Computed values

Hf2Pt3 (I4/mmm) by DFT-PBEsol => lowest zone-center optical phonon frequency (negative if imaginary) 75.53 cm⁻¹
Zr2MoPd (P4/mmm) by DFT-r2SCAN => V_zz(Zr) 3.61 ×10²¹ V/m², electric field gradient asymmetry η at the zirconium nucleus 0.07, magnitude of e²qQ/h at the Zr site 15.4 MHz, highest NQR transition frequency for Zr 4.60 MHz, V_zz(Mo) -8.26 ×10²¹ V/m², electric field gradient asymmetry η at the molybdenum nucleus 0.00
Cu₂PuSi₂ (I4/mmm, tetragonal) by DFT-r2SCAN => worst-axis ρ_0λ 56.3 ×10⁻¹⁶ Ω m²
MgLi₃GeP₃ (Cc, monoclinic) by DFT-r2SCAN => net spin moment 0.0 μ_B/atom
omega-Zr (P6/mmm), (30-31) surface by DFT-r2SCAN => work function Φ 3.2 eV; vs lab value: Zr (P63/mmc): work function = 4 eV (approximate mid-value of reported values)
VMg₃S₄ (R3̄m, rhombohedral) by DFT-HSE06 => calculated min. direct gap 3.16 eV
Na2DyBiS4 (P2/m) by DFT-r2SCAN => conduction-band effective mass 0.44 m₀
In₃TeS₂ (C2/m, monoclinic) by r²SCAN+rVV10 => hole effective mass (harmonic mean over directions) 0.285 m₀, mixing energy relative to InTe and InS in the R3̄m structure 12.86 meV atom⁻¹
Fe₃Ru₃Zr₂HfSi₃ (Imm2, orthorhombic) by r²SCAN+rVV10 => hole effective mass (harmonic mean over directions) 0.274 m₀, mixing energy relative to ZrRuFeSi and HfRuFeSi in the F4̄3m structure -0.023 meV atom⁻¹
BaAs₂ (Pc, monoclinic), electron transport by r²SCAN with spin–orbit coupling (remark: The undoped crystal's own electrons and holes change the coefficient by 10 μV/K or more up to 10¹⁸ per cm³ at 600 K and up to 10¹⁹ at 900 K, and the second set's often at heavier doping and lower temperature too. Those values hang on the gap, and on giving electrons and holes the same relaxation time. r2SCAN usually makes a gap too narrow. HSE06 gives these bands a gap of 0.82 eV) => peak τ-scaled power factor σS²/τ at 300 K 5.8 ×10¹⁰ W/(m K² s), peak τ-scaled power factor σS²/τ at 600 K 15 ×10¹⁰ W/(m K² s), peak τ-scaled power factor σS²/τ at 900 K 22 ×10¹⁰ W/(m K² s)
2H-vanadium disulfide (P6₃/mmc, hexagonal) by rVV10 => electronic DOS in a window of about ±0.2 eV centered on the Fermi energy 0.410 states/eV per atom, spin polarisation near the Fermi level -53.63 %, largest local spin magnetic moment μ_spin 0.790 μ_B
Cmcm YGe3(010) on Im-3m Ta(110) by r²SCAN+rVV10 => minimum atom–atom distance between film and substrate 2.65 Å
Ti₂Pb₂O₅ (P4/mmm, tetragonal) by DFT-HSE06 => electronic DOS in a window of about ±0.2 eV centered on the Fermi energy 0.186 states/eV per atom
Zn₄MgS₃Se₂ (I4̄m2, tetragonal), on the lattice of CdZn4S3Se2 by DFT-PBEsol => conduction-band effective mass 0.15 m₀
MgAgCsS₂ (Cmme, orthorhombic) by r²SCAN+rVV10 => hull distance 0.0 meV atom⁻¹, E_coh per atom 3.59 eV per atom, crystal density 4.09 g/cm³
Y2TiRuSi2 (P-4m2) by DFT-r2SCAN => net spin moment 0.1 μ_B/atom
La on amorphous HfO2 by r²SCAN with HSE06 band edges (remark: a learned potential made the glass; doubtful) => φ_Bp 4.653 eV
NbNaN₂ (R3̄m, rhombohedral), hole-type charge carriers by r²SCAN with spin–orbit coupling => peak τ-scaled power factor σS²/τ at 300 K 22 ×10¹⁰ W/(m K² s), peak τ-scaled power factor σS²/τ at 600 K 70 ×10¹⁰ W/(m K² s), peak τ-scaled power factor σS²/τ at 900 K 120 ×10¹⁰ W/(m K² s)
KIF2 (R-3m) by DFT-r2SCAN => volume 26 Å3/atom
HgAsS₂Br (P2₁/m, monoclinic) by r²SCAN with spin–orbit coupling => bandgap (r2SCAN, SOC included) 1.20 eV
titanium dioxide(B) (C2/m, monoclinic) by r²SCANh => calculated direct band gap 4.276 eV; vs lab value: TiO2 (anatase, I41/amd): smallest direct gap = 3.5 eV
Si₁₅C₁₂N₄ (I4̄3m, cubic) by DFT-r2SCAN => bulk modulus K 216 GPa
BaPt on amorphous HfO2 by DFT-r2SCAN (remark: a learned potential made the glass) => work function Φ of the detached electrode 2.30 eV, W_sep (unrelaxed) 1.87 J/m2
SrBaGe (F4̄3m, cubic) by AM05 => lowest zone-center optical phonon frequency (negative if imaginary) 99.65 cm⁻¹